First-principles data

Formula & Space group & Theory & Result \\
\hline
orthorhombic Bi1 Co5 Gd4 Ho8 & Immm, #71 & PBE+U & unit cell volume 888.1 Å³; number of atoms in the cell 36 \\
orthorhombic O8 Ti1 Zr3 & Fmm2, #42 & r²SCAN & unit cell volume 531.8 Å³; number of formula units Z 4 \\
monoclinic ordered CsSe$_{1.5}$S$_{0.5}$ & P2$_1$/c, #14 & r²SCAN+rVV10 & unit cell volume (24 atoms) 877.9 Å³ \\
orthorhombic Ge1 Si1 Ti1 & Cmcm, #63 & r²SCAN & unit cell volume 181.9 Å³; number of formula units Z 4; volume per atom 15.16 Å³ \\
rhombohedral Al1 In4 N1 Sb4 & R3m, #160 & r²SCAN & unit cell volume (hexagonal axes) 905.3 Å³; number of atoms in the cell 30 \\
tetragonal Mg12 Pr1 & I4/mmm, #139 & r²SCAN & unit cell volume (26 atoms) 619.8 Å³ \\
monoclinic Al1 B1 O3 & C2/c, #15 & r²SCAN & unit cell volume (Z = 8) 299.2 Å³ \\
tetragonal F2 Fe1 & P4$_2$/mnm, #136 & GGA-PBEsol & unit cell volume (Z = 2) 71.01 Å³; volume per atom 11.84 Å³ \\